Computed values

BaGe2 in P4332; r2SCAN meta-GGA; unit-cell volume: 335.0 Å³; number of formula units Z: 4
ordered Hf0.25Zr0.5Ti0.25O2 in Pm; PET-MAD-S 1.6 (machine-learned potential); cell volume V: 236.5 Å³; number of atoms in the cell: 12; volume per atom: 19.71 Å³